First-principles data

PBEsol+D3(BJ) predicts that Ge₇C (Amm2, no. 38) has a volume of the unit cell (Z = 2) of 312.5 Å³ and a volume per atom of 19.53 Å³. r2SCAN+rVV10 predicts that perovskite-type YRh₃B has a volume of the unit cell of 72.10 Å³, a number of atoms in the cell of 5 and a volume per atom of 14.42 Å³. r2SCAN+rVV10 gives BaAlCl₅ (C2/c, no. 15) a volume of the unit cell of 977.8 Å³ and a number of atoms in the cell of 28. r2SCAN+rVV10 predicts that Tl4TiO4 (Pnma) has a volume of the unit cell (Z = 4) of 830.9 Å³.